DFT results

crystal & symmetry & functional & field gradient Vzz (Zr) [×10²¹ V/m²] & field gradient's asymmetry (Zr) & quadrupole coupling size (Zr) [MHz] & highest NQR line (Zr) [MHz] & field gradient Vzz (Ti) [×10²¹ V/m²] & field gradient's asymmetry (Ti) \\
\hline
ZrTiSb & Pnma, orthorhombic & r2SCAN meta-GGA & -2.20 & 0.95 & 9.36 & 2.50 & -2.16 & 0.40 \\